Simulation summary

DFT (PBEsol) run on AlB4N5 in I-4m2, #119 finished: unit-cell volume = 133.6 Å³, number of formula units Z = 2
DFT (PBEsol) run on Eu2Au4GaGe3 in P-4m2, #115 finished: volume of the unit cell = 201.5 Å³, number of atoms in the cell = 10
r2SCAN meta-GGA run on BeAl2ThN4 in I-42m finished: cell volume V (Z = 2) = 189.3 Å³
DFT (PBEsol) run on RuAl2 in I4/mmm, #139 finished: unit cell volume (6 atoms) = 82.08 Å³, volume per atom = 13.68 Å³
DFT (PBEsol) run on MnCoNi2 in F-43m, #216 finished: unit cell volume = 175.2 Å³, number of atoms in the cell = 16, volume per atom = 10.95 Å³
HSE06 hybrid DFT run on Cu3SbS4 in P-43m finished: unit-cell volume (Z = 1) = 157.3 Å³, volume per atom = 19.66 Å³
r2SCAN meta-GGA run on W2N in R-3m, #166 finished: volume of the unit cell (hexagonal axes, 9 atoms) = 109.1 Å³, volume per atom = 12.13 Å³
PET-OMat-S+D3(BJ) (machine-learned potential) run on Bi5SbS4Te5 in Cm, #8 finished: cell volume = 897.9 Å³, number of atoms in the cell = 30
GFN1-xTB (tight binding) run on InGa2Al3As5P in Cm finished: cell volume V (24 atoms) = 546.5 Å³
HSE06+D3 run on PbTiO3 in R-3, #148 finished: cell volume V (hexagonal axes, Z = 6) = 442.2 Å³
r2SCAN+rVV10 run on AlN in F-43m, #216 finished: unit cell volume (8 atoms) = 83.20 Å³
vdW-DF-cx run on GeSiO4 in Cmmm, #65 finished: unit cell volume = 106.2 Å³, number of formula units Z = 2
PBE+D3(BJ) run on Sb2Te3 in R-3m, #166 finished: cell volume V (hexagonal axes) = 471.2 Å³, number of atoms in the cell = 15, volume per atom = 31.41 Å³
r2SCAN meta-GGA run on WMo2Si6 in C222, #21 finished: cell volume V (18 atoms) = 240.7 Å³
r2SCAN+rVV10 run on AgAu4Zn4Ga in P4/m finished: unit cell volume (10 atoms) = 156.1 Å³, volume per atom = 15.61 Å³
r2SCAN meta-GGA run on Zn3Mo2O9 in P21/m, #11 finished: unit cell volume = 409.4 Å³, number of atoms in the cell = 28
DFT (PBEsol) run on MnFeCo3Ni3 in Amm2, #38 finished: cell volume V (Z = 2) = 169.3 Å³, volume per atom = 10.58 Å³
PET-MAD-S 1.6 (machine-learned potential) run on Ga3PtAg12 in Im-3m finished: cell volume = 542.3 Å³, number of atoms in the cell = 32
r2SCAN meta-GGA run on TaMoO5 in C2/c, #15 finished: volume of the unit cell (Z = 4) = 338.2 Å³
DFT (PBEsol) run on KInGe2O6 in C2/c finished: unit cell volume (40 atoms) = 537.1 Å³
DFT (PBE) run on Hf3Sb in P63/mmc finished: unit cell volume (Z = 2) = 173.1 Å³
GFN1-xTB (tight binding) run on Al2PAs in P1, #1 finished: unit cell volume = 171.5 Å³, number of formula units Z = 2
PBE+D3(BJ) run on InGa3Te4 in P3m1, #156 finished: volume of the conventional unit cell (8 atoms) = 249.7 Å³
DFT (PBEsol) run on MoCoSi in F-43m, #216 finished: unit cell volume = 165.5 Å³, number of formula units Z = 4
DFT-LDA run on NaTaSe2 in P-6m2, #187 finished: conventional cell volume (Z = 1) = 77.40 Å³
MACE-MPA-0 (machine-learned potential) run on Li2MgSi2O6 in R-3, #148 finished: unit cell volume (hexagonal axes) = 352.6 Å³, number of formula units Z = 3
HISS run on AuSbF6 in R-3, #148 finished: cell volume (hexagonal axes, 24 atoms) = 470.0 Å³
r2SCAN+rVV10 run on Bi2TeCl in R-3m, #166 finished: cell volume (hexagonal axes, Z = 6) = 819.6 Å³, volume per atom = 34.15 Å³
PET-MAD-S 1.6 (machine-learned potential) run on Sn5Ge4Si7 in Pm finished: conventional cell volume = 401.8 Å³, number of formula units Z = 1
r2SCAN+rVV10 run on GdBi17Te17Se18S in Cm, #8 finished: unit cell volume = 3479 Å³, number of atoms in the cell = 108, volume per atom = 32.21 Å³
EAM (force field) run on MoAu3 in Pmmn, #59 finished: unit cell volume = 138.4 Å³, number of atoms in the cell = 8
DFT (PBEsol) run on GaAl2P3 in Immm finished: unit cell volume = 194.3 Å³, number of formula units Z = 2